Task: estimate the HSE06+SOC result for conduction-band electrons in yttrium oxyorthogermanate (C2/c, #15).
Answer: S at carrier concentration 1e+18 cm⁻³ and T = 300 K -394 μV K⁻¹, S at carrier concentration 1e+19 cm⁻³ and T = 300 K -204 μV K⁻¹ and S at carrier concentration 1e+20 cm⁻³ and T = 300 K -64 μV K⁻¹

Q: What does HSE06+SOC give for p-type conduction in In₂AsP (I-42d, #122)?
A: The S at carrier concentration 1e+18 cm⁻³ and T = 300 K is 458 μV K⁻¹, the S at carrier concentration 1e+19 cm⁻³ and T = 300 K is 266 μV K⁻¹, the S at carrier concentration 1e+20 cm⁻³ and T = 300 K is 113 μV K⁻¹ and the S at carrier concentration 1e+21 cm⁻³ and T = 300 K is 44 μV K⁻¹.

Q: What does HSE06+SOC give for p-type conduction in CaZrGeO₅ (P-1, #2)?
A: The S at carrier concentration 1e+18 cm⁻³ and T = 300 K is 755 μV K⁻¹, the S at carrier concentration 1e+19 cm⁻³ and T = 300 K is 557 μV K⁻¹, the S at carrier concentration 1e+20 cm⁻³ and T = 300 K is 359 μV K⁻¹ and the S at carrier concentration 1e+21 cm⁻³ and T = 300 K is 162 μV K⁻¹.

Q: What does HSE06+SOC give for electrons in Y3In3HfSe8 (R-3m)?
A: The S at carrier concentration 1e+18 cm⁻³ and T = 300 K is -483 μV K⁻¹, the S at carrier concentration 1e+19 cm⁻³ and T = 300 K is -287 μV K⁻¹, the S at carrier concentration 1e+20 cm⁻³ and T = 300 K is -112 μV K⁻¹ and the S at carrier concentration 1e+21 cm⁻³ and T = 300 K is -20 μV K⁻¹.

Q: What does r2SCAN+SOC give for p-type conduction in NASICON NTP?
A: The S at carrier concentration 1e+18 cm⁻³ and T = 300 K is 596 μV K⁻¹, the S at carrier concentration 1e+19 cm⁻³ and T = 300 K is 398 μV K⁻¹, the S at carrier concentration 1e+20 cm⁻³ and T = 300 K is 207 μV K⁻¹ and the S at carrier concentration 1e+21 cm⁻³ and T = 300 K is 60 μV K⁻¹.

Task: estimate the HSE06+SOC result for electrons in AsSe2 (C2/m).
Answer: S at carrier concentration 1e+18 cm⁻³ and T = 300 K -400 μV K⁻¹, S at carrier concentration 1e+19 cm⁻³ and T = 300 K -210 μV K⁻¹, S at carrier concentration 1e+20 cm⁻³ and T = 300 K -70 μV K⁻¹ and S at carrier concentration 1e+21 cm⁻³ and T = 300 K -36 μV K⁻¹

Task: estimate the r2SCAN+SOC result for p-type conduction in scandium(III) iodate (R-3, #148) (remark: The holes are so heavy that they may hop rather than move in bands, which the calculation assumes).
Answer: S at carrier concentration 1e+18 cm⁻³ and T = 300 K 762 μV K⁻¹, S at carrier concentration 1e+19 cm⁻³ and T = 300 K 564 μV K⁻¹, S at carrier concentration 1e+20 cm⁻³ and T = 300 K 366 μV K⁻¹ and S at carrier concentration 1e+21 cm⁻³ and T = 300 K 172 μV K⁻¹

Task: estimate the HSE06+SOC result for conduction-band electrons in PtOF₂ (Pca2₁, #29).
Answer: S at carrier concentration 1e+18 cm⁻³ and T = 300 K -571 μV K⁻¹, S at carrier concentration 1e+19 cm⁻³ and T = 300 K -374 μV K⁻¹, S at carrier concentration 1e+20 cm⁻³ and T = 300 K -188 μV K⁻¹ and S at carrier concentration 1e+21 cm⁻³ and T = 300 K -52 μV K⁻¹

Task: estimate the HSE06+SOC result for electrons in ScTaO4 (Pnc2).
Answer: S at carrier concentration 1e+18 cm⁻³ and T = 300 K -568 μV K⁻¹, S at carrier concentration 1e+19 cm⁻³ and T = 300 K -371 μV K⁻¹, S at carrier concentration 1e+20 cm⁻³ and T = 300 K -185 μV K⁻¹ and S at carrier concentration 1e+21 cm⁻³ and T = 300 K -73 μV K⁻¹

Task: estimate the HSE06+SOC result for conduction-band electrons in Y(CN₂)F (P2₁/m, #11).
Answer: S at carrier concentration 1e+18 cm⁻³ and T = 300 K -531 μV K⁻¹, S at carrier concentration 1e+19 cm⁻³ and T = 300 K -334 μV K⁻¹, S at carrier concentration 1e+20 cm⁻³ and T = 300 K -150 μV K⁻¹ and S at carrier concentration 1e+21 cm⁻³ and T = 300 K -37 μV K⁻¹

Task: estimate the HSE06+SOC result for conduction-band electrons in calcite-type gallium orthoborate.
Answer: S at carrier concentration 1e+18 cm⁻³ and T = 300 K -442 μV K⁻¹, S at carrier concentration 1e+19 cm⁻³ and T = 300 K -249 μV K⁻¹, S at carrier concentration 1e+20 cm⁻³ and T = 300 K -90 μV K⁻¹ and S at carrier concentration 1e+21 cm⁻³ and T = 300 K -21 μV K⁻¹

Task: estimate the r2SCAN+SOC result for p-type conduction in AISe (R-3m, #166) (remark: The undoped crystal's own electrons and holes change the coefficient by 10 μV/K or more up to 10²¹ per cm³ at 300 K, up to 10²¹ at 600 K and up to 10²¹ at 900 K, and the second set's often at heavier doping and lower temperature too. Those values hang on the overlap, and on giving electrons and holes the same relaxation time. r2SCAN can close a real gap. HSE06 gives these bands a gap of 0.15 eV).
Answer: S at carrier concentration 1e+18 cm⁻³ and T = 300 K 34 μV K⁻¹, S at carrier concentration 1e+19 cm⁻³ and T = 300 K 36 μV K⁻¹, S at carrier concentration 1e+20 cm⁻³ and T = 300 K 53 μV K⁻¹ and S at carrier concentration 1e+21 cm⁻³ and T = 300 K 81 μV K⁻¹